Computed values

Calculations on Ni2TeSe6 [P-31m, no. 162] with PBEsol+DMFT yield an electronic heat capacity coefficient γ of 14.805 mJ/(mol K²).

With r2SCAN, we obtain for Ag6ZnF8 [R-3] an isochoric heat capacity (50 K) of 135 J/(mol K), an isochoric heat capacity (100 K) of 242 J/(mol K), an isochoric heat capacity (200 K) of 324 J/(mol K), an isochoric heat capacity (298 K) of 350 J/(mol K), an isochoric heat capacity (600 K) of 368 J/(mol K) and an isochoric heat capacity (1000 K) of 372 J/(mol K).

With r2SCAN, we obtain for Ca3Pd2Ga4 [C2/m, no. 12] an energy above hull of 36 meV/atom, a cohesive energy of 3.55 eV/atom, a states at Fermi level of 0.46 per eV per atom, an unenhanced Sommerfeld coefficient of 9.81 mJ/(mol K²) and a density of 5.24 g/cm³.

With r²SCAN+rVV10, we obtain for C26H22N6S8 [P-1, no. 2] an energy above hull of 279 meV/atom, a cohesive energy of 4.84 eV/atom, a states at Fermi level of 0.05 per eV per atom, an unenhanced Sommerfeld coefficient of 6.8 mJ/(mol K²) and a density of 1.56 g/cm³.

With r2SCAN, we obtain for YNi4Pt [Cmmm, no. 65] an energy above hull of 0.0 meV/atom, a cohesive energy of 5.21 eV/atom, a states at Fermi level of 0.70 per eV per atom, an unenhanced Sommerfeld coefficient of 9.90 mJ/(mol K²), a density of 10.14 g/cm³ and a formation energy with spin-orbit coupling of -0.468 eV/atom.

With r²SCAN+rVV10, we obtain for CsTbSiS4 [P212121, no. 19] a vibrational entropy (50 K) of 35.0 J/(mol K), a vibrational entropy (100 K) of 85.4 J/(mol K), a vibrational entropy (200 K) of 167.3 J/(mol K), a vibrational entropy (298 K) of 225.4 J/(mol K), a vibrational entropy (600 K) of 339.5 J/(mol K) and a vibrational entropy (1000 K) of 427.0 J/(mol K).

With r²SCAN+rVV10, we obtain for amorphous Pb–Nb–Hf–Bi–O (17 at.% Pb, 10.2 at.% Nb, 7.6 at.% Hf, 3 at.% Bi and 62.2 at.% O) (remark: a learned potential made the glass) a vibrational entropy at 300 K of 3.19 k_B per atom and a zero-point energy of 56.7 meV/atom.

Calculations on PtInTe4 [C2/m] with r²SCAN+rVV10 yield an energy above hull of 70 meV/atom, a cohesive energy of 3.45 eV/atom, a states at Fermi level of 0.38 per eV per atom, an unenhanced Sommerfeld coefficient of 5.34 mJ/(mol K²), a density of 8.19 g/cm³ and a formation energy with spin-orbit coupling of -0.313 eV/atom.

Calculations on WNi9In2 [P4/mmm] with r2SCAN yield an energy above hull of 26 meV/atom, a cohesive energy of 4.63 eV/atom, a states at Fermi level of 0.24 per eV per atom, an unenhanced Sommerfeld coefficient of 6.8 mJ/(mol K²), a density of 10.65 g/cm³ and a formation energy with spin-orbit coupling of -0.074 eV/atom.

With r2SCAN, we obtain for V3Mo3B4 [Amm2, no. 38] an energy above hull of 0.0 meV/atom, a cohesive energy of 6.24 eV/atom, a states at Fermi level of 0.47 per eV per atom, an unenhanced Sommerfeld coefficient of 11.1 mJ/(mol K²) and a density of 7.62 g/cm³.

With r2SCAN, we obtain for CuPt-ordered Ga2AsP [R3m] a vibrational entropy (50 K) of 10.8 J/(mol K), a vibrational entropy (100 K) of 35.2 J/(mol K), a vibrational entropy (200 K) of 81.2 J/(mol K), a vibrational entropy (298 K) of 115.2 J/(mol K), a vibrational entropy (600 K) of 181.2 J/(mol K) and a vibrational entropy (1000 K) of 231.2 J/(mol K).

With r²SCAN+rVV10, we obtain for Sr2GeSe2S2 [P21/m, no. 11] a vibrational entropy (50 K) of 41.3 J/(mol K), a vibrational entropy (100 K) of 105.0 J/(mol K), a vibrational entropy (200 K) of 199.5 J/(mol K), a vibrational entropy (298 K) of 262.5 J/(mol K), a vibrational entropy (600 K) of 380.1 J/(mol K) and a vibrational entropy (1000 K) of 468.3 J/(mol K).

Calculations on V2CrRh9 [P4/mmm, no. 123] with r2SCAN yield an energy above hull of 14 meV/atom, a cohesive energy of 5.47 eV/atom, a states at Fermi level of 0.80 per eV per atom, an unenhanced Sommerfeld coefficient of 22.4 mJ/(mol K²) and a density of 11.09 g/cm³.

Calculations on amorphous W–Nb–Ta–Pb–O (10 at.% W, 8.6 at.% Nb, 7.8 at.% Ta, 1.4 at.% Pb and 72.3 at.% O) with r²SCAN+rVV10 (remark: a learned potential made the glass; the cells have voids) yield a vibrational entropy at 300 K of 2.56 k_B per atom and a zero-point energy of 72.3 meV/atom.

With r2SCAN, we obtain for Pd9Ag2Au [P4/mmm, no. 123] an energy above hull of 10 meV/atom, a cohesive energy of 3.88 eV/atom, a states at Fermi level of 1.12 per eV per atom, an unenhanced Sommerfeld coefficient of 31.7 mJ/(mol K²), a density of 12.24 g/cm³ and a formation energy with spin-orbit coupling of -0.040 eV/atom.

Calculations on Sc8Ni2Ru [C2/m, no. 12] with r2SCAN yield an energy above hull of 0.0 meV/atom, a cohesive energy of 4.68 eV/atom, a states at Fermi level of 1.10 per eV per atom, an unenhanced Sommerfeld coefficient of 28.5 mJ/(mol K²) and a density of 4.44 g/cm³.